DFT results

According to r2SCAN, Li₇TbCd₂ in P4/mmm, #123 (remark: 4f moments left out; the magnetic order is undecided) has a largest atomic moment of 0.11 μB, a magnetisation of 0.01 T, a size of the spin polarisation at Fermi level of 13 % and a lead of parallel spins over the best other order of 3 meV per magnetic atom.
At the SevenNet-l3i5+D3(BJ) (machine-learned potential) level, a 2D sheet of SbAsP₂ in P1, #1 (2L) shows a cleavage energy of 0.76 J/m².
At the r²SCAN+rVV10 level, LiMn₂VO₆ in R3, #146 (remark: the magnetic order is undecided) shows a magnetic moment of 0.20 μB per atom.
According to r²SCAN+rVV10, AuInTe₂ in I4̄2m, #121 has a formation energy of -0.28 eV per atom.
According to PBEsol, Ge₂N₂O in Cmc2₁, #36 has a lowest optical phonon at the zone centre (negative if imaginary) of 135.2 cm⁻¹, a mean electronic relative permittivity of 4.105 and a long-wavelength refractive index (mean over directions) of 2.026. In experiments on Ge2N2O (phase not stated), the refractive index is 1.8 (film, GeO2 layer nitrided by long ammonia anneal).
According to r²SCAN+U+rVV10, GaCrO₃ in R3c, #161 has a holes' least distance to the next band, among the states near their edge of 0.05 eV, a hole mass in the lightest direction of 1.73 mₑ, a hole mass in the heaviest direction of 4.82 mₑ and a holes' distance to the next band at their edge of 0.27 eV.
At the r2SCAN level, tetragonal YC2 in I4/mmm shows a density of 4.49 g/cm³, a cohesive energy of 6.81 eV/atom and a states at Fermi level of 0.25 per eV per atom. When it is measured, the density is 4.528 g/cm³ (CaC2 type) and the cohesive energy is 6.81 eV per atom (tetragonal, atomization energy from thermochemical data at 298 K).
According to PBEsol+D3(BJ), a Se-for-P substitution (site 1 of 5) in Ga₆P₅As in P3m1, #156 (site fraction 1/15) (remark: doubtful: it includes the strain energy of another functional's geometry) has a substitution energy of 0.76 eV.
According to LDA, barium metal in Im3̄m, #229 (ε_[111] = -1.2%, uniaxial) has a resistivity times mean free path, ρλ (in the basal plane) of 20.15 10⁻¹⁶ Ω m², a resistivity times mean free path, ρλ (along c) of 20.97 10⁻¹⁶ Ω m², an energy relative to the unstrained cell of 0.880 meV/atom and a uniaxial stress, positive in tension of -0.453 GPa.
According to revPBE, rubidium iodide in Fm3̄m, #225 (lattice parameters set to RbBr values) has a static dielectric constant of 4.7. Experiment gives unstrained RbI (Fm-3m) a static permittivity of 4.9 (single crystal, 293 K, at 1 kHz).
According to MEAM (force field), wurtzite aluminum nitride in P6₃mc, #186 (ε_[11̄00] = +2.4%, uniaxial) has an energy relative to the unstrained cell of 3.247 meV/atom and a uniaxial stress, positive in tension of 3.948 GPa.
According to HSE06, wurtzite zinc(II) oxide has a calculated least direct gap of 2.53 eV. In experiments on it, the band gap is 3.3 eV (hexagonal).